Calculated properties

Compound, Symmetry, Method, Result
PtY6Cl10, P-1, "the study of doping limits (r2SCAN+rVV10, against HSE06's band edges)", p-type Fermi-level pinning energy above the valence-band maximum -0.73 eV
InScSe3, Fddd, "the study of doping limits (r2SCAN, against HSE06's band edges)", "p-type Fermi-level pinning energy above the valence-band maximum 0.50 eV; n-type doping limit below the conduction band minimum 0.02 eV; higher of the two doping limits, each measured into the gap from its band edge 0.50 eV"